DFT results

RbZn4P3 (space group R-3m) by r2SCAN => cell volume (hexagonal axes, 24 atoms) 494.0 Å³
In1 Pd1 Pt1 Y1 (space group P6$_3$mc) by MACE-MPA-0 (machine-learned potential) => cell volume (Z = 2) 166.6 Å³